Within r2SCAN meta-GGA, yttrium tantalate (YTaO4) in P-4m2 (at 7.5 GPa) is found to have a lowest zone-centre optic mode frequency (negative when imaginary) of -158.4 cm⁻¹. Within DFT (PBEsol), Ca2NiPtGa in Cm is found to have a density of states N(E) averaged over approximately EF ± 0.4 eV of 0.517 states/eV per atom, a Γ-point frequency of the computational cell's topmost phonon branch of 236.9 cm⁻¹ and a mixing energy relative to Ca2Ni2Ga and Ca2Pt2Ga in the Immm structure of -15.69 meV/atom. C3H5LiO2 in P21/c was studied in HSE06 hybrid DFT, where its theoretical smallest direct band-gap energy Eg,dir equals 7.07 eV and its theoretical E_gap with SO coupling equals 7.07 eV. Y3Ag3Ge2Si in P-62m was studied in HSE06 hybrid DFT, where its theoretical band gap Eg equals 0.00 eV. Within r2SCAN meta-GGA, YMgScS4 in Imma is found to have an energy above the ground-state hull of 16 meV/atom, a cohesive energy of 5.21 eV atom⁻¹ and a D_calc of 2.94 g/cc. Al2Si8C9O in Cm was studied in r²SCAN+rVV10, where its magnetic moment equals 0.00 μB per atom. Within r2SCAN meta-GGA, La5Mg4Ag4 in I4/m is found to have a reflectance trough wavelength of 390 nm and a reflectivity at the dip of 47 %. a cubic BaS(100)/monoclinic Y2SiO5(10-1) junction was studied in r²SCAN+rVV10, where its W_sep equals 1.21 J/m2, its shortest distance across the interface equals 2.54 Å and its interface dipole potential step ΔV equals -1.16 eV. Y2CuAgSn in Amm2 (at 4 GPa) was studied in DFT (PBEsol), where its theoretical band gap Eg equals 0.00 eV. copper(II) chromite (CuCr2O4) in I41/amd was studied in HSE06+D3, where its E_f equals -1.89 eV atom⁻¹. As measured, it has a formation enthalpy of -1293 kJ/mol, or -1.9151 eV/atom (298 K). Within r²SCAN+rVV10, RbMnSb in P4/nmm is found to have an effective hole mass parallel to the ab plane of 0.56 m₀. Y2Cu5Zn5 in Pmmm was studied in r2SCAN meta-GGA, where its mean Y Bader volume equals 15.8 Å³, its mean Cu Bader volume equals 15.0 Å³ and its mean Zn Bader volume equals 15.7 Å³. Within r2SCAN meta-GGA, BaTeO3 in P21/c is found to have a position of the strongest infrared absorption band of 690 cm⁻¹, an integrated IR intensity (strongest peak) of 654 km/mol, a summed IR intensity ΣI_IR of 2500 km/mol and a highest infrared-active longitudinal optical mode frequency of 789 cm⁻¹. potassium hexaboride (KB6) in Pm-3m was studied in r2SCAN meta-GGA, where its lowest plasma energy Ep over electric-field directions equals 4.57 eV, its ratio of the second-largest to the largest principal plasma energy equals 1, its solar absorptance αs (flat surface) equals 42 %, its light transmittance τv of a layer of thickness 200 nm under daylight illumination equals 43 %, its localized surface plasmon resonance quality factor −ε1/ε2 at 555 nm equals 0.00 and its optical reflectivity at a wavelength of 555 nm equals 1 %. Within r²SCAN+rVV10, Pnnm RuSb2(010) on P63mc AlN(10-10) is found to have a W_sep of 1.23 J/m2, a shortest distance across the interface of 2.18 Å and an interface dipole potential step ΔV of 0.76 eV. Ba3In2P4 in C2/c was studied in r²SCAN+rVV10, where its energy above the ground-state hull equals 0.0 meV/atom, its cohesive energy equals 3.93 eV atom⁻¹ and its D_calc equals 4.72 g/cc. FrCrF6 in R-3m (spins ferromagnetic) was studied in DFT (PBEsol), where its volume equals 18.0 Å3/atom. Within HSE06 + spin-orbit coupling, holes in scheelite-type calcium selenate (remark: The holes are so heavy that they may hop rather than move in bands, which the calculation assumes) is found to have a (S²σ/τ)_max at T = 300 K of 20 ×10¹⁰ W/(m K² s), a (S²σ/τ)_max at T = 600 K of 23 ×10¹⁰ W/(m K² s) and a (S²σ/τ)_max at T = 900 K of 25 ×10¹⁰ W/(m K² s). Within r2SCAN meta-GGA, Ca3Cu2In9 in Immm is found to have a 3d orbital population per Cu atom (occupied states) of 9.8, a DOS-weighted average of E − EF over occupied Cu 3d states of -3.13 eV, a 5s orbital population per In atom (occupied states) of 1.2, a DOS-weighted average of E − EF over occupied In 5s states of -5.96 eV, a 5p orbital population per In atom (occupied states) of 2.4 and a DOS-weighted average of E − EF over occupied In 5p states of -3.01 eV. Sr2AuGe2Si in Fmmm was studied in r2SCAN meta-GGA, where its Sr-4d N(EF) per eV per Sr atom equals 0.16, its Au-5d N(EF) per eV per Au atom equals 0.026, its Ge-4s N(EF) per eV per Ge atom equals 0.001, its Ge-4p N(EF) per eV per Ge atom equals 0.13 and its Si-3p N(EF) per eV per Si atom equals 0.11. a SiO2(100) [P41212]/rhombohedral SrCN2(01-12) junction was studied in r²SCAN+rVV10, where its shortest distance across the interface equals 1.72 Å. Within Boltzmann equation in r²SCAN, CuPt2S4 in Fd-3m (temperature: 300) (remark: without scattering by electrons; metallic, and in good metals electrons carry most of the heat; the lattice part leaves out scattering by electrons, so may be too high) is found to have a Tr(κL)/3 (r2SCAN, T = 300 K) of 8.7 W m-1 K-1, a lowest principal lattice thermal conductivity at 300 K from the phonon Boltzmann equation with r2SCAN force constants of 8.70 W m-1 K-1 and a lattice thermal conductivity anisotropy ratio κ_max/κ_min at 300 K (BTE, r2SCAN) of 1.00. Within r²SCAN+U, BaGdCo2O5 in P4/mmm is found to have a Js of 0.71 T and a spin polarization at the Fermi level of 6 %. the cubic CdSe(111)A/rhombohedral Sb2Te3(0001) heterojunction was studied in r²SCAN+rVV10 with HSE06 band edges, where its valence band step from Sb2Te3 to CdSe equals -0.293 eV and its conduction band step from Sb2Te3 to CdSe equals 0.886 eV.